Simulation summary

Sn2NbSe6 (C2/m, no. 12), external pressure of 1 GPa by r2SCAN+D3(BJ) → longest Nb–neighbour distance in the first coordination sphere 2.618 Å, volume change -3.056 %